r2SCAN+U predicts that BaVO3 (space group P21/m) has a unit cell volume of 154.1 Å³, a number of formula units Z of 2 and a volume per atom of 15.41 Å³. CHGNet 0.3.0 (machine-learned potential) gives rutile O2Sn (space group P4_2/mnm) a unit cell volume (Z = 2) of 75.57 Å³. PBEsol gives CoCuSn (space group P63/mmc) a unit cell volume (Z = 2) of 83.15 Å³. HSE06 predicts that Hf5Zn4Al (space group P4/mmm) has a unit cell volume of 181.5 Å³ and a number of formula units Z of 1. optPBE-vdW gives V4RhAu3 intermetallic (space group I4/mmm) a unit cell volume of 241.2 Å³ and a number of atoms in the cell of 16. r2SCAN predicts that LaPd2Al (space group P63/mmc) has a unit cell volume of 166.6 Å³ and a number of atoms in the cell of 8. PBEsol predicts that potassium manganese fluoride (KMnF3) (space group I4/mcm) (remark: not the ground state) has a unit cell volume (Z = 4) of 289.7 Å³. r2SCAN gives Pd6AgSn intermetallic (space group P4/mmm) a unit cell volume of 125.9 Å³ and a number of atoms in the cell of 8.